Calculations on Y2Co2Ga (Immm) with PBEsol+DMFT yield an electronic heat capacity coefficient γ of 13.765 mJ/(mol K²).
With PBEsol+DMFT, we obtain for Y2NiMg (P4/mmm) an electronic heat capacity coefficient γ of 7.344 mJ/(mol K²).
With PBEsol+DMFT, we obtain for Ni4CuAu (P-3m1) (1 + 1 superlattice) an electronic heat capacity coefficient γ of 102.36 mJ/(mol K²).
With PBEsol+DMFT, we obtain for the (10-10) surface plane of TiCu2 (P63/mmc) (4.2 Å thick film) an electronic heat capacity coefficient γ of 17.664 mJ/(mol K²).
Calculations on VRuPtAu (Pmmm) (-1.5% isotropic strain within the (100) plane) with PBEsol+DMFT yield an electronic heat capacity coefficient γ of 21.100 mJ/(mol K²).
With PBEsol+DMFT, we obtain for V4SiS8 (F-43m) (lattice parameters set to V4SiSe8 values) an electronic heat capacity coefficient γ of 98.07 mJ/(mol K²).
Calculations on Ir4Ni3Ga (I4/mmm) with PBEsol+DMFT yield an electronic heat capacity coefficient γ of 22.792 mJ/(mol K²).
Calculations on Sc5Co4Ga (P4/mmm) (uniaxial ε_[100] = +2.4%, ε_⊥ = 0) with PBEsol+DMFT yield an electronic heat capacity coefficient γ of 20.00 mJ/(mol K²).
Calculations on CoNi4Al5 (P3m1) with PBEsol+DMFT yield an electronic heat capacity coefficient γ of 23.24 mJ/(mol K²).
Calculations on HfTiVSe6 (Cm) (uniaxial [010] strain of -1.5%) with PBEsol+DMFT yield an electronic heat capacity coefficient γ of 29.826 mJ/(mol K²).
Calculations on MoB4 (P63/mmc) with PBEsol+DMFT yield an electronic heat capacity coefficient γ of 1.550 mJ/(mol K²).
With PBEsol+DMFT, we obtain for Sr2NiBiO6 (I4/mmm) an electronic heat capacity coefficient γ of 3.89 mJ/(mol K²).
Calculations on Co2N (Pnnm) with PBEsol+DMFT yield an electronic heat capacity coefficient γ of 14.622 mJ/(mol K²).
With PBEsol+DMFT, we obtain for Ru2NiAl3 (P4/mmm) an electronic heat capacity coefficient γ of 7.944 mJ/(mol K²).
Calculations on Pb3Nb2ZrO9 (P-3m1) with PBEsol+DMFT yield an electronic heat capacity coefficient γ of 16.08 mJ/(mol K²).
Calculations on Co2WSi6 (C222) with PBEsol+DMFT yield an electronic heat capacity coefficient γ of 17.478 mJ/(mol K²).
Calculations on the (100) surface plane of PdPtGe (I-4m2) (4.0 Å thick film) with PBEsol+DMFT yield an electronic heat capacity coefficient γ of 3.810 mJ/(mol K²).
With PBEsol+DMFT, we obtain for the (100) surface of LaCoIrGe2 (I-4m2) (4.1 Å film) an electronic heat capacity coefficient γ of 15.195 mJ/(mol K²).
Calculations on CuNiSb (P4/nmm) with PBEsol+DMFT yield an electronic heat capacity coefficient γ of 4.422 mJ/(mol K²).
With PBEsol+DMFT, we obtain for MnCoNi2Al4 (P4/mmm) an electronic heat capacity coefficient γ of 17.576 mJ/(mol K²).
Calculations on VSe2 (R-3m) (lattice parameters set to TaSe2 values) with PBEsol+DMFT yield an electronic heat capacity coefficient γ of 19.422 mJ/(mol K²).
Calculations on Co6Zn3SiGe2 (Cmmm) with PBEsol+DMFT yield an electronic heat capacity coefficient γ of 23.74 mJ/(mol K²).
With PBEsol+DMFT, we obtain for the (010) surface plane of ScRhGe (Pnma) (8.2 Å thick film) an electronic heat capacity coefficient γ of 3.981 mJ/(mol K²).
With PBEsol+DMFT, we obtain for Fe6GaGe (P-6m2) (-3% isotropic strain within the (0001) plane) an electronic heat capacity coefficient γ of 179.28 mJ/(mol K²).
Calculations on TiSnTe4 (P3m1) (-1.5% isotropic strain within the (0001) plane) with PBEsol+DMFT yield an electronic heat capacity coefficient γ of 6.216 mJ/(mol K²).
With PBEsol+DMFT, we obtain for V2WMoS8 (Imm2) an electronic heat capacity coefficient γ of 23.74 mJ/(mol K²).
Calculations on Co2Cu3Al2 (R3m) with PBEsol+DMFT yield an electronic heat capacity coefficient γ of 62.601 mJ/(mol K²).
Calculations on WCo4Ir4 (Cm) with PBEsol+DMFT yield an electronic heat capacity coefficient γ of 34.803 mJ/(mol K²).
With PBEsol+DMFT, we obtain for D022 VNi3 an electronic heat capacity coefficient γ of 7.616 mJ/(mol K²).
Calculations on the (001) surface of V4SiSe8 (F-43m) (10.0 Å film) with PBEsol+DMFT yield an electronic heat capacity coefficient γ of 91.36 mJ/(mol K²).
With PBEsol+DMFT, we obtain for Ca2NiAu3Ga4 (P-4m2) (+3.6% biaxial strain in the (100) plane) an electronic heat capacity coefficient γ of 12.42 mJ/(mol K²).
With PBEsol+DMFT, we obtain for Ba2Fe2Rh2BiAs3 (C2) an electronic heat capacity coefficient γ of 21.42 mJ/(mol K²).